DFT results

At the r2SCAN level, Al7CoO28Si8 (P1, triclinic) shows a cell volume V of 466.8 Å³ and a number of atoms in the cell of 44.
At the vdW-DF-C09 level, manganous bromide (MnBr2) (C2/m, monoclinic) shows a cell volume V (Z = 2) of 150.9 Å³.
At the PBEsol level, Sr2PbTiO6 (P4mm) shows a cell volume V (10 atoms) of 140.6 Å³ and a volume per atom of 14.06 Å³.
At the r2SCAN level, barium hexafluoronickelate(IV) (BaNiF6) (R-3, rhombohedral) shows a cell volume V (hexagonal axes, 24 atoms) of 328.3 Å³.
At the r2SCAN level, V5P3N (P63/mcm) shows a cell volume V of 205.7 Å³ and a number of formula units Z of 2.
At the rVV10 level, Ag2Br6Tc (R-3, rhombohedral) shows a cell volume V (hexagonal axes, 27 atoms) of 722.5 Å³.
According to PET-OMat-S (machine-learned potential), Al5MnRu2 (I4/mmm, tetragonal) has a cell volume V of 441.9 Å³ and a number of atoms in the cell of 32.
According to r2SCAN, half-Heusler NaMgP (F-43m) has a cell volume V of 253.2 Å³ and a number of atoms in the cell of 12.
According to r2SCAN, Al4BaNNaO6 (P63mc, hexagonal) has a cell volume V (26 atoms) of 323.4 Å³.
At the MACE-MPA-0+D3(BJ) (machine-learned potential) level, PtS3Se3Sn2 (P3m1, trigonal) shows a cell volume V of 203.9 Å³, a number of atoms in the cell of 9 and a volume per atom of 22.66 Å³.
At the r2SCAN level, Cu9Zr (C2/m, monoclinic) shows a cell volume V of 252.0 Å³ and a number of atoms in the cell of 20.
At the PBEsol level, Hf3PbO (Cmcm) shows a cell volume V of 355.5 Å³ and a number of atoms in the cell of 20.
According to r2SCAN, Mo6Nb5Ti (Immm, orthorhombic) has a cell volume V (Z = 2) of 396.2 Å³.
At the r2SCAN level, Cr3Na3NbS8 (R-3m, rhombohedral) shows a cell volume V (hexagonal axes, 45 atoms) of 853.6 Å³.
According to r2SCAN, alpha-GeTe (R3m) has a cell volume V (hexagonal axes) of 167.7 Å³ and a number of atoms in the cell of 6.
At the r2SCAN level, AlNb5 (Cmmm, orthorhombic) shows a cell volume V (Z = 2) of 211.8 Å³ and a volume per atom of 17.65 Å³.